Crystal; Symmetry; System; Method; Remark; Result
m-HfO₂; -; nearest-neighbor Ba_{Hf}–F_{O} pair; r2SCAN meta-GGA; "the host may rearrange around Ba_Hf–F_O(+2); a lower state of Ba_Hf–F_O(+2) may be missing; the host may rearrange around Ba_Hf(+1); a lower state of Ba_Hf(+1) may be missing"; association energy (positive = bound) for Ba_{Hf}• + F_{O}• -> (Ba_{Hf}–F_{O})•• 0.39 eV
β-Ga2O3; C2/m; C on O's site next to interstitial Li; r2SCAN meta-GGA; "the host may rearrange around C_O–Li_i(+3); the host may rearrange around C_O(+2)"; association energy (positive = bound) for C_{O}•• + Liᵢ• -> (C_{O}–Liᵢ)••• -0.49 eV
zinc-blende InP; -; nearest-neighbor C_{P}–Se_{P} pair; r2SCAN meta-GGA; -; association energy (positive = bound) for C_{P}′ + Se_{P}• -> (C_{P}–Se_{P})× 0.32 eV
wurtzite OZn; -; nearest-neighbor v_{O}–v_{O} pair; HSE06 hybrid DFT; -; "association energy (positive = bound) for v_{O}× + v_{O}•• -> (v_{O}–v_{O})•• 0.28 eV; association energy (positive = bound) for v_{O}× + v_{O}× -> (v_{O}–v_{O})× -0.05 eV"
alpha-Al₂O₃; -; nearest-neighbor C_{Al}–Ge_{Al} pair; r2SCAN meta-GGA; "C_Al–Ge_Al(-4) can rearrange into a lower defect; C_Al–Ge_Al(-4) has rearranged away from the named sites; the host may rearrange around C_Al–Ge_Al(-4); C_Al–Ge_Al(-4) may not be converged; the host may rearrange around C_Al(-3)"; association energy (positive = bound) for C_{Al}′′′ + Ge_{Al}′ -> (C_{Al}–Ge_{Al})′′′′ 1.12 eV
rutile GeO2; P42/mnm; F on O's site next to a vacancy of Ge; HSE06 hybrid DFT; "the host may rearrange around F_O–v_Ge(0); F_O–v_Ge can rearrange into a lower defect; the host may rearrange around v_Ge(-1); v_Ge can rearrange into a lower defect"; association energy (positive = bound) for F_{O}• + v_{Ge}′ -> (F_{O}–v_{Ge})× 1.83 eV
rhombohedral perovskite AlLaO₃; -; nearest-neighbor Si_{Al}–v_{La} pair; r2SCAN meta-GGA; -; association energy (positive = bound) for Si_{Al}• + v_{La}′′′ -> (Si_{Al}–v_{La})′′ 0.39 eV
wurtzite GaN; P63mc; Be on Ga's site next to a vacancy of Ga; r2SCAN meta-GGA; Be_Ga–v_Ga can rearrange into a lower defect; "association energy (positive = bound) for Be_{Ga}′ + v_{Ga}× -> (Be_{Ga}–v_{Ga})′ 0.18 eV; association energy (positive = bound) for Be_{Ga}′ + v_{Ga}′ -> (Be_{Ga}–v_{Ga})′′ -0.10 eV; association energy (positive = bound) for Be_{Ga}′ + v_{Ga}′′ -> (Be_{Ga}–v_{Ga})′′′ -0.40 eV"
monoclinic O₂Zr; -; nearest-neighbor Al_{Zr}–Ge_{Zr} pair; HSE06 hybrid DFT; "the host may rearrange around Al_Zr–Ge_Zr(+2); the host may rearrange around Al_Zr(+1)"; association energy (positive = bound) for Fermi level at the host's own trapped hole's level 0.41 eV
4H-CSi; P6₃mc; nearest-neighbor Ge_{Si}–Oᵢ pair; r2SCAN meta-GGA; -; "association energy (positive = bound) for Ge_{Si}× + Oᵢ• -> (Ge_{Si}–Oᵢ)• -0.22 eV; association energy (positive = bound) for Ge_{Si}× + Oᵢ× -> (Ge_{Si}–Oᵢ)× -0.11 eV; association energy (positive = bound) for Ge_{Si}× + Oᵢ′′ -> (Ge_{Si}–Oᵢ)′′ -0.11 eV"